Calculated properties

## MgAg2TiS4 in I-4, P substituting for S, 1 in 16
LDA results
remark: doubtful: the moment doesn't fit the electron count, so bands are partly filled on this k-mesh
net spin moment of the cell: 0.831 μB
largest spin moment on one atom: 0.151 μB